DFT results

When BaZr(AsO4)2 (space group No. 147) is calculated with r2SCAN, the elastic constant C11 is 64.2 GPa, the elastic constant C12 is -0.3 GPa, the elastic constant C13 is 29.7 GPa, the elastic constant C33 is 69.7 GPa, the elastic constant C44 is 35.4 GPa and the elastic constant C14 is 5.9 GPa.
When Pt3Zn (space group No. 139) is calculated with r2SCAN, the elastic constant C11 is 302 GPa, the elastic constant C12 is 198 GPa, the elastic constant C13 is 201 GPa, the elastic constant C33 is 306 GPa, the elastic constant C44 is 101 GPa and the elastic constant C66 is 68.9 GPa.
We ran r2SCAN on LiNbO3-type ZnSnO3 (space group No. 161) and found that its elastic constant C11 is 335 GPa, its elastic constant C12 is 157 GPa, its elastic constant C13 is 128 GPa, its elastic constant C33 is 272 GPa, its elastic constant C44 is 78.5 GPa and its elastic constant C14 is 0.9 GPa.
When Mg2CoRuGe2 (space group No. 72) is calculated with r2SCAN, the elastic constant C11 is 199 GPa, the elastic constant C12 is 71.7 GPa, the elastic constant C13 is 46.5 GPa, the elastic constant C22 is 171 GPa, the elastic constant C23 is 69.5 GPa and the elastic constant C33 is 165 GPa.